1. ω-iron (Fe): PBEsol+DMFT Sommerfeld coefficient 25.82 mJ/(mol K²); vs experiment: Fe (Im-3m): Sommerfeld coefficient 4.98 mJ/(mol K²) (low temperature, low-temperature heat capacity)